DFT results

r²SCAN+SOC predicts that trigonal Ti3W2Ta4 (P-3m1) has a unit-cell volume of 153.8 Å³, a number of atoms in the cell of 9 and a volume per atom of 17.08 Å³.
GGA-PBE predicts that orthorhombic Li3GeC2 (Imm2) has a unit cell volume (24 atoms) of 369.7 Å³ and a volume per atom of 15.40 Å³.
r²SCAN gives CaOs2O6 (Pmc21) a unit-cell volume of 215.5 Å³ and a number of formula units Z of 2.
r²SCAN+rVV10 predicts that orthorhombic AlInS3 (Pnnm) has a unit cell volume (Z = 4) of 446.4 Å³.
MACE-MPA-0 (machine-learned potential) predicts that cubic TlMgH3 (Pm-3m) has a conventional cell volume (Z = 1) of 65.01 Å³.
GGA-PBE predicts that monoclinic FeMn2Tm4C6 (C2/m) has a conventional cell volume of 362.7 Å³ and a number of formula units Z of 2.
MACE-MPA-0+D3(BJ) (machine-learned potential) gives monoclinic LuSbCl6 (C2) a volume of the unit cell of 474.0 Å³ and a number of formula units Z of 2.
SOGGA gives InGa2BSb3P (Cm) a unit cell volume (Z = 2) of 393.3 Å³ and a volume per atom of 24.58 Å³.
GGA-PBEsol predicts that orthorhombic MoNb5 (Cmmm) has a cell volume V (Z = 2) of 205.0 Å³.
SevenNet-0 (machine-learned potential) gives Nb4CN3 (Cmmm) a volume of the unit cell (16 atoms) of 178.9 Å³.
GGA-PBEsol predicts that rock salt aluminum phosphide has a unit cell volume (8 atoms) of 127.7 Å³.
r²SCAN predicts that monoclinic ErCsP2O7 (P21/c) has a cell volume V (Z = 4) of 728.2 Å³.
r²SCAN predicts that orthorhombic CHPO (Pmn21) has a volume of the conventional unit cell (8 atoms) of 72.56 Å³.
PET-MAD-S 1.6 (machine-learned potential) gives Ti4CN (I-4m2) a unit cell volume of 155.3 Å³ and a number of atoms in the cell of 12.
PET-OMAD-S (machine-learned potential) predicts that orthorhombic Al6MoNb (Cmmm) has a cell volume V (Z = 6) of 730.1 Å³ and a volume per atom of 15.21 Å³.
r²SCAN gives tetragonal MgCs2F4 (I4/mmm) a cell volume of 257.5 Å³ and a number of atoms in the cell of 14.